First-principles data

Task: estimate the r2SCAN meta-GGA result for the Y-Ag-Zn compound Y3Ag5Zn6 [Immm].
Answer: resistivity times mean free path along worst axis 26.0 ×10⁻¹⁶ Ω m²

Task: estimate the r2SCAN+rVV10 result for Au2AsTe [Cm].
Answer: reflectance (450 nm) 44 %, reflectance (550 nm) 44 %, reflectance (633 nm) 42 % and reflectance (650 nm) 42 %

Task: estimate the MACE-MPA-0 (machine-learned potential) result for ZnPbSSe [Cm].
Answer: shear modulus (Hill average) 10.21 GPa, Young's modulus (Hill average) 26.20 GPa, Poisson's ratio (Hill average) 0.283, longitudinal speed of sound in a polycrystal 2.409 km/s, transverse speed of sound in a polycrystal 1.325 km/s and elastic Debye temperature 145.9 K

Task: estimate the r2SCAN meta-GGA result for HgZnSn2Sb4 [Aem2].
Answer: volume 33.4 Å³/atom

Q: What does DFT (PBEsol) give for CaMnCr4Se8 (calcium manganese chromium selenide) [F-43m] (-1% uniaxial strain along [111])?
A: The lowest optical phonon at the zone centre (negative if imaginary) is 72.93 cm⁻¹.

Task: estimate the r2SCAN meta-GGA result for La2NbIr3Ge4 (lanthanum niobium iridium germanide) [P-4m2].
Answer: quadrupole coupling size (Nb) 26.3 MHz and highest NQR line (Nb) 4.38 MHz

Task: estimate the r2SCAN+rVV10, against HSE06's band edges result for the hydrogen interstitial (H_i) in AlZnSbTe [R3m].
Answer: defect's donor level, below the conduction-band bottom 1.21 eV, defect's acceptor level, above the valence-band top 0.84 eV, defect's deepest level, from the nearer band edge 0.84 eV and formation energy of interstitial H⁺ at the valence-band top 1.07 eV

Q: What does DFT (PBEsol) give for SnSTe [F-43m]?
A: The formation energy is -0.25 eV/atom.

Task: estimate the HSE06 hybrid DFT result for Ca2Cu2ZnO2S2 [I4/mmm] (-1.5% biaxial strain in the (100) plane).
Answer: theoretical band gap 2.23 eV

Task: estimate the PBE0@PBE result for monoclinic NbAlO4 (-0.8% uniaxial strain along [010]).
Answer: theoretical band gap 6.30 eV

Task: estimate the r2SCAN+rVV10 result for β-W(110) grown on Lu2O3(110).
Answer: shortest distance across 2.00 Å and interface dipole 1.93 eV

Task: estimate the r2SCAN meta-GGA result for Nb14SnSb (niobium tin antimonide) [Cmmm].
Answer: interband ε2 (3 eV) 18 and interband ε2 (5 eV) 14